- rhombohedral LiZnSH (R3̄m, rhombohedral): DFT-r2SCAN cell volume V (hexagonal axes) 349.4 Å³, number of atoms in the cell 24, volume per atom 14.56 Å³
- rhombohedral ScGe₂BiTe₅ (R3m, rhombohedral): r2SCAN+rVV10 cell volume V (hexagonal axes, Z = 3) 820.8 Å³, volume per atom 30.40 Å³
- tetragonal BaPbZr₂O₆ (P4/mmm, tetragonal): DFT-PBEsol cell volume (10 atoms) 144.3 Å³
- monoclinic Ti₁₀O₁₉ (C2/m, monoclinic): DFT-PBEsol volume of the unit cell 645.5 Å³, number of atoms in the cell 58, volume per atom 11.13 Å³
- tetragonal Ga₂AlAs₃ (I4̄m2, tetragonal): GFN1-xTB (tight binding) cell volume 278.6 Å³, number of formula units Z 2
- X2-Lu₂SiO₅: DFT-r2SCAN conventional cell volume 819.2 Å³, number of atoms in the cell 64, volume per atom 12.80 Å³
- α-RbN₃ (I4/mcm, tetragonal): r2SCAN+rVV10 unit-cell volume 287.7 Å³, number of atoms in the cell 16
- tetragonal V₂O₅ (I4/m, tetragonal): DFT-r2SCAN cell volume V (Z = 16) 1896 Å³